Simulation summary

Within PBEsol, AgSn [P-3m1] (on the lattice of AgAl) is found to have a lowest optical phonon at the zone centre (negative if imaginary) of 54.30 cm⁻¹.

MgMnO2 [C2/m] was studied in r2SCAN+U, where its density equals 4.54 g/cm³ and its energy above competing phases equals 22 meV/atom.

Within r2SCAN+rVV10, RbTlSb2Te4 [R-3m] is found to have a volume of 35 Å³ per atom.

Within r2SCAN's bands fitted to HSE06's (with spin-orbit coupling), Sc2GeI2 [R-3m] is found to have a band gap of the bands used, in HSE06 with spin-orbit coupling of 0.26 eV.

Within PET-OMAD-S (machine-learned potential), TaW2 [I4/mmm] is found to have a shear modulus (Hill average) of 94.72 GPa, a Young's modulus (Hill average) of 252.4 GPa, a Poisson's ratio (Hill average) of 0.332, a longitudinal speed of sound in a polycrystal of 4.497 km/s, a transverse speed of sound in a polycrystal of 2.254 km/s and an elastic Debye temperature of 296.9 K.

Within PBEsol, antifluorite Li2Se is found to have a lattice constant a of 5.978 Å, a density of 2.888 g/cm³, a mean distance to the nearest neighbour of 2.588 Å, a shortest distance from Li to its first shell of neighbours of 2.588 Å and a longest distance from Li to its first shell of neighbours of 2.588 Å. When it is measured, a = 6.005 Å (antifluorite) and the density is 2.91 g/cm³.

Within PBE, SrUAu6Si2 [P4mm] is found to have a density of 12.22 g/cm³, an energy above competing phases of 54 meV/atom, a cohesive energy of 3.88 eV/atom and a states at Fermi level of 0.75 per eV per atom.

TiWMoNi [F-43m] was studied in LDA, where its lowest optical phonon at the zone centre (negative if imaginary) equals 144.2 cm⁻¹.

zinc-blende BeS [F-43m] (-1.5% [111] uniaxial strain) was studied in GW (G0W0 from PBE), where its calculated band gap equals 4.3 eV. Experimentally, unstrained BeS (F-43m) has a band gap of 5.5 eV.

Within RPBE, AgCuIn [Imm2] (under 3 GPa pressure) is found to have a calculated band gap of 0.0 eV.

Within r2SCAN, Zr2Pd2InSb [I-42d] is found to have a hole mass in the heaviest direction of 1.17 mₑ, a holes' distance to the next band at their edge of 0.00 eV, an electrons' least distance to the next band, among the states near their edge of 0.00 eV, a holes' least distance to the next band, among the states near their edge of 0.00 eV, a mean mass of the heavier carrier in r2SCAN of 1.02 mₑ and a contrast between the electrons' and the holes' directions in r2SCAN of 1.3.

Sr2CuO2Br2 [I4/mmm] was studied in r2SCAN, where its net moment equals 0.0 μB per atom.

Within PBE, KB2H7 [Cm] (without spin polarization) is found to have a calculated least direct gap of 6.47 eV.

A15 Mo3Al (under 3 GPa pressure) was studied in AM05, where its calculated band gap equals 0.0 eV. As measured, Mo3Al (A15, Pm-3n) at ambient pressure has a band gap of 0 eV (a metal, no gap).

CsLiWO4 [Cc] was studied in r2SCAN, where its energy of formation equals -2.4 eV per atom.

Within optB86b-vdW, Bi2InAlSe6 [R3m] is found to have a volume of 26 Å³ per atom.

SrRh4SnAs2 [P4/mmm] (without spin polarization) was studied in r2SCAN, where its energy of formation equals -0.7 eV per atom.

BaPdHfS3 [Ama2] was studied in r2SCAN, where its energy of formation equals -1.7 eV per atom.

BaRhIrP2 [P3121] was studied in HSE06 with spin-orbit coupling, where its spin splitting at the conduction edge in HSE06 equals 86 meV, its band gap with spin-orbit coupling in HSE06 equals 0.23 eV, its spin splitting at the valence edge in HSE06 equals 45 meV, its excess of the least direct gap over the band gap with spin-orbit coupling in HSE06 equals 0.11 eV and its valley splitting of the valence edge in HSE06 equals 45 meV.

Within r2SCAN+rVV10, Li5Al6H4 [R-3m] is found to have a density of 1.88 g/cm³, an energy above competing phases of 34 meV/atom and a states at Fermi level of 0.15 per eV per atom.

Within r2SCAN, Tl2HgF6 [F-43m] is found to have a density of 6.89 g/cm³ and a cohesive energy of 2.92 eV/atom.

LiPtO2 [C2/m] was studied in r2SCAN, where its energy of formation equals -1.0 eV per atom.

RbTaTe3 [C2221] was studied in HSE06, where its calculated band gap equals 0.0 eV.

Within HSE06, Na2Sr2PbO5 [C2/m] is found to have a calculated band gap of 2.9 eV.

Within r2SCAN, ThMgAl [Imma] is found to have a density of 6.64 g/cm³, an energy above competing phases of 39 meV/atom, a cohesive energy of 3.96 eV/atom and a states at Fermi level of 0.89 per eV per atom.

Cu2Al3 [P-3m1] was studied in r2SCAN, where its volume equals 15 Å³ per atom.

Within Boltzmann transport at a constant relaxation time (r2SCAN's bands fitted to HSE06's, with spin-orbit coupling), RbKCu2H4 [P2/c] is found to have a conductivity mass with 10²¹ holes per cm³ at 600 K of 1.67 mₑ, a Seebeck coefficient with 10²¹ holes per cm³ at 600 K from the bands alone of 150 μV/K, a ratio of the best axis's peak power factor with electrons at 600 K to the worst axis's at that doping of 2.9, a ratio of the best axis's peak power factor with holes at 600 K to the worst axis's at that doping of 38.0, a complexity factor with 10²¹ electrons per cm³ at 600 K of 1.2 and a complexity factor with 10²¹ holes per cm³ at 600 K of 2.5.

Within r2SCAN+U, Rb2FeAuF6 [C2/m] is found to have a density of 5.14 g/cm³.

Within r2SCAN+D4, BiBr3 [Immm] is found to have a mean electron mass of 0.18 electron masses.

Within r2SCAN, InSbO3 [R-3] is found to have a net moment of 0.0 μB per atom.

Within r2SCAN+U, NaVCl3 [R-3] (remark: the magnetic order is undecided) is found to have a largest atomic moment of 2.53 μB, a magnetisation of 0.31 T and a lead of parallel spins over the best other order of 0.0 meV per magnetic atom.

TlCuFe2S4 [Cm] was studied in r2SCAN, where its largest altermagnetic splitting equals 0.44 eV, its mean altermagnetic splitting equals 0.085 eV and its lead of the best altermagnetic order over the best other equals 0.0 meV per magnetic atom.